Computed values

At the GW (G0W0@PBEsol) level, SrCa2PbTe4 (space group P2/m, monoclinic) shows a calculated band gap of 2.69 eV. In the lab, unstrained GeTe (R3m) shows an optical gap of 0.8 eV (crystalline, approximate absorption edge, probably Burstein-shifted above the true gap). At the HSEsol level, GeTe (space group Cmc21, orthorhombic) (in the unit cell of SiTe) shows a calculated band gap of 0.00 eV. According to hybrid DFT (HSE06), SrAg2PuCl8 (space group P-1, triclinic) has a calculated band gap of 1.20 eV. Experiment gives V3In (Pm-3n) a band gap of 0 eV (A15, a metal, no gap). At the DFT (r2SCAN) level, V3In (space group Pm-3n) shows a calculated band gap of 0.00 eV. At the BEEF-vdW level, the (001) surface of ZrNiSi2 (space group Cmcm) (7.6 Å film) shows a calculated band gap of 0.00 eV. According to DFT (r2SCAN), Pd6BBi2 (space group Fm-3m, cubic) has a calculated band gap of 0.00 eV. According to DFT (PBEsol), CsRbNaAlH6 (space group F-43m, cubic) (under biaxial strain of -0.5% in the (001) plane) has a calculated band gap of 2.12 eV. At the hybrid DFT (HSE06) level, SrAgInF6 (space group P42nm) shows a calculated band gap of 4.12 eV. At the hybrid DFT (HSE06) level, KO2 (space group C2/c, monoclinic) shows a calculated band gap of 2.79 eV. According to DFT (PBEsol), HgMnSeTe (space group P-4m2, tetragonal) (remark: not the ground state) has a calculated band gap of 0.00 eV. According to DFT-LDA, Ca2PtGaN (space group P4/mmm, tetragonal) has a calculated band gap of 0.00 eV. At the hybrid DFT (HSE06) level, Ra2CrPuO6 (space group Fm-3m, cubic) shows a calculated band gap of 2.46 eV.